We ran r2SCAN+rVV10 on antimony substituting for lead in orthorhombic PbBrI (space group Pnma) (1 in 8) and found that its net spin magnetization integrated over the cell is 1 Bohr magnetons and its largest local magnetic moment (spin contribution) is 0.489 Bohr magnetons. We ran r²SCAN on Ca2OS (space group R-3m) and found that its calculated Eg is 2.70 eV. When cubic barium bismuth phosphide Ba₈BiP₄ (space group F-43m) is calculated with r2SCAN+rVV10, the average volume of barium atoms by Bader partitioning is 39.2 Å³, the average volume of bismuth atoms by Bader partitioning is 94.8 Å³ and the average volume of phosphorus atoms by Bader partitioning is 48.5 Å³. We ran PET-OMAD-S (machine-learned potential) on monoclinic tungsten titanium nitride WTiN (space group P2/m) and found that its lowest optical phonon frequency at Γ (imaginary shown as negative) is 123.9 cm⁻¹. We ran SevenNet-l3i5 (machine-learned potential) on tetragonal thallium tungsten oxide Tl₄WO₅ (space group I4) (remark: doubtful; without LO-TO splitting) and found that its highest optical phonon frequency at Γ is 678 cm⁻¹. We ran r2SCAN+U+rVV10 on hexagonal potassium nonachlorodimolybdate(III) (K₃Mo₂Cl₉) (space group P6₃/m) and found that its nearest-neighbour bond length d(Mo–Cl) is 2.40 Å and its nearest-neighbour bond length d(K–Cl) is 3.20 Å. We ran r2SCAN+D3(BJ) on GeAsSe (space group Pnna) (+4.5% uniaxial strain along [100]) and found that its calculated min. direct gap is 1.760 eV. We ran r²SCAN on tetragonal Rh₄Ir₄Pt intermetallic (space group I4/mmm) and found that its orbital-resolved DOS at EF for Rh 4d (eV⁻¹ per Rh atom) is 1.16, its orbital-resolved DOS at EF for Ir 5d (eV⁻¹ per Ir atom) is 1.15 and its orbital-resolved DOS at EF for Pt 5d (eV⁻¹ per Pt atom) is 0.65. When a neutral platinum monovacancy in Cu3Au-type ScPt₃ (Pt-rich) is calculated with r²SCAN, the formation energy without structural relaxation is 2.27 eV and the variation of the total magnetic moment is 0.0 Bohr magnetons. We ran HSE on molybdenum substituting for vanadium in monoclinic strontium tin vanadium oxide SrSnV₂O₈ (space group C2/c) and found that its (+/0) donor level above the valence band is 4.15 eV, its (+/0) donor level below the conduction band is 0.71 eV, its (0/-) acceptor level above the valence band is 4.47 eV and its (0/-) acceptor level below the conduction band is 0.39 eV. We ran HSE06 + spin-orbit coupling on orthorhombic titanium nickel germanide TiNiGe (space group Pnma) and found that its undoped electrical conductivity over relaxation time along the a axis at 300 K is 11 ×10¹⁸ per Ω m s, its undoped electrical conductivity over relaxation time along the a axis at 600 K is 13 ×10¹⁸ per Ω m s, its undoped electrical conductivity over relaxation time along the a axis at 900 K is 15 ×10¹⁸ per Ω m s, its σb/τ (undoped, 300 K) is 30 ×10¹⁸ per Ω m s, its σb/τ (undoped, 600 K) is 37 ×10¹⁸ per Ω m s and its σb/τ (undoped, 900 K) is 45 ×10¹⁸ per Ω m s. When tetragonal sodium cadmium aluminum sulfide NaCd₂AlS₄ (space group I-42m) is calculated with r²SCAN, the me* is 0.24 m_0. We ran DFT-LDA on trigonal W₂Mo₂SSe₇ (space group P3m1) (+0.5% biaxial strain in the (0001) plane) and found that its directional harmonic mean hole mass ⟨1/mh*⟩⁻¹ is 1.148 m_0. When Sn-doped TiSi(001)/Si(111) interface (Sn on Si site) (1.95×10¹⁴ per cm²) is calculated with r²SCAN (remark: an idealized interface; this method failed its lab check), the ΔSBH for electrons (doped − undoped) is -0.05 eV. When the (0001) face of hexagonal LuCuIn intermetallic (space group P-62m) (top layer Cu₂In₃, then Lu₃Cu) is calculated with r²SCAN, the vacuum work function is 4.35 eV. When triclinic K₂HgSi₄O₁₀ (space group P-1) is calculated with r²SCAN, the calculated Eg is 3.37 eV. When lithium substituting for calcium in rhombohedral calcium scandium titanium oxide CaSc₂TiO₆ (space group R3) is calculated with DD-RSH-CAM, the (+/0) donor level above the valence band is 1.82 eV, the (+/0) donor level below the conduction band is 4.82 eV, the (0/-) acceptor level above the valence band is 1.84 eV and the (0/-) acceptor level below the conduction band is 4.81 eV. We ran r²SCAN on Ti6C5O (space group C2/m) and found that its calculated Eg is 0.00 eV. When rhombohedral PdAu₂Zn₂ intermetallic (space group R-3m) is calculated with r²SCAN, the room-temperature resistivity is 9.1 μΩ-cm. When cubic nickel sulfide Ni₅S₈ (space group F-43m) is calculated with r²SCAN, the average partial charge on nickel by Bader partitioning is 0.70 e and the average partial charge on sulfur by Bader partitioning is -0.44 e. We ran r2SCAN+rVV10 on a cubic TaN(100)/orthorhombic NiSi(111) stack and found that its work per unit area to separate the interface into two free surfaces is 2.83 J/m2 and its d_min (film–substrate) is 1.94 Å. When orthorhombic barium calcium vanadium oxide BaCaV₂O₇ (space group Pnma) is calculated with r2SCAN+U, the density ρ is 3.91 g cm⁻³ and the energy relative to the most stable decomposition products is 1 meV per atom. We ran r2SCAN+rVV10 on Na2Mg3SnAs4 (space group Cm) and found that its E_hull is 0.0 meV per atom, its E_coh is 2.97 eV per atom, its density ρ is 3.73 g cm⁻³ and its formation energy with SOC is -0.632 eV per atom. When orthorhombic Hf₄Ni₃Rh intermetallic (space group Pmm2) is calculated with r²SCAN, the 5d-projected electron count per Hf site in the occupied bands is 3.0, the band center ε_5d − EF of occupied Hf states is -2.52 eV, the 3d-projected electron count per Ni site in the occupied bands is 8.8, the band center ε_3d − EF of occupied Ni states is -2.37 eV, the 4d-projected electron count per Rh site in the occupied bands is 8.3 and the band center ε_4d − EF of occupied Rh states is -3.31 eV.